DFT results

crystal, symmetry, case, theory, remark, result
HgMg2ZnTe4, "Pmm2, #25", -, PET-OMat-S (machine-learned potential), -, transverse speed of sound in a polycrystal 1.677 km/s; elastic Debye temperature 173.1 K
La3IrO7, "Cmcm, #63", "neutral V_La defect, 4a position, fractional coordinates 0, 0, 0, lanthanum-rich environment", r2SCAN, "Another defect let the crystal relax to a form that is 4 meV per atom lower, so the crystal is unstable at 0 K", unrelaxed formation energy 13.64 eV
Na2Ir(OH)6, "P-1, #2", -, r²SCAN+rVV10, -, energy of formation -1.2 eV/atom
K2LiInAs2, "Cmce, #64", "C_As defect, Wyckoff site 8e at 0.25, 0.4, 0.25, growth conditions giving the lowest defect formation energy", r²SCAN+rVV10 with HSE06 band edges, -, formation energy with Fermi level in mid gap 3.34 eV
Na7Al3O8, P-1, holes, r²SCAN with spin–orbit coupling, "The holes are so heavy that they may hop rather than move in bands, which the calculation assumes", highest power factor over relaxation time (300 K) 2.4 ×10¹⁰ W/(m K² s); highest power factor over relaxation time (600 K) 2.2 ×10¹⁰ W/(m K² s); highest power factor over relaxation time (900 K) 2.5 ×10¹⁰ W/(m K² s)
LiAgCeCl6, "P-31c, #163", -, r²SCAN+rVV10, -, field gradient Vzz (Ce) 3.29 ×10²¹ V/m²; field gradient's asymmetry (Ce) 0.00; field gradient Vzz (Cl) 5.67 ×10²¹ V/m²; field gradient's asymmetry (Cl) 0.82; quadrupole coupling size (Cl) 11.2 MHz; highest NQR line (Cl) 6.20 MHz
Y5Si2Te2, "Cmce, #64", -, r²SCAN+rVV10, -, volume 26 Å³/atom
Y3Ni4P4(121) slab, "Immm, #71", -, r2SCAN, "on (121), N next to Y, H to Ni and Y", barrier to splitting gaseous NH3 in r2SCAN 0.11 eV; barrier to splitting adsorbed NH3 in r2SCAN 1.16 eV; transition-state energy for splitting NH3 in r2SCAN 0.115 eV; energy of NH3's fragments side by side in r2SCAN -0.40 eV
Cs2AgAuTe2, P-6m2, -, PBEsol, -, volume 36 Å³/atom
HgZnSeS, R3m, holes, r²SCAN with spin–orbit coupling, "The undoped crystal's own electrons and holes change the coefficient by 10 μV/K or more up to 10¹⁸ per cm³ at 600 K and up to 10¹⁹ at 900 K, and the second set's often at heavier doping and lower temperature too. Those values hang on the gap, and on giving electrons and holes the same relaxation time. r2SCAN usually makes a gap too narrow. HSE06 gives these bands a gap of 1.18 eV", Seebeck coefficient at 600 K (doping 1e+18 per cm³) 623 μV/K; Seebeck coefficient at 600 K (doping 1e+19 per cm³) 440 μV/K; Seebeck coefficient at 600 K (doping 1e+20 per cm³) 251 μV/K; Seebeck coefficient at 600 K (doping 1e+21 per cm³) 105 μV/K
Al2TeSe2, Cmc21, -, "r²SCAN, static, by perturbation theory", -, powder's static d 14.71 pm/V; largest static d for like polarisations 23.24 pm/V
C12H16O3S, P21, -, HSE06, -, computed band gap 4.9 eV
Sc2SnN(10-10) slab, "P63/mmc, #194", 14.1 Å thick, r2SCAN, -, work function 3.3 eV
Cu2Mg7O9, P-1, -, r2SCAN, -, field gradient Vzz (Cu) -17.1 ×10²¹ V/m²; field gradient's asymmetry (Cu) 0.26; quadrupole coupling size (Cu) 91.0 MHz; highest NQR line (Cu) 46.0 MHz
MnGa, R-3m, "Fe substituting for Mn (site 1 of 3), 1 in 13", PBEsol, -, density of states within about 0.4 eV of the Fermi level 0.843 states/eV per atom; spin polarisation near the Fermi level 17.01 %; net spin moment of the cell 23.06 μB; largest spin moment on one atom 2.179 μB
MgCN2, R-3m, -1% biaxial strain in the (0001) plane, WC, -, computed smallest direct gap 4.581 eV